DFT results

Q: What does PET-MAD-S 1.6+D3(BJ) (machine-learned potential) give for SrY2O4 (space group Fd-3m)?
A: The bulk modulus K is 113 GPa.

Task: estimate the PET-OMat-S (machine-learned potential) result for AgLi₄Cl₅ (space group R3m, rhombohedral).
Answer: bulk modulus K 25 GPa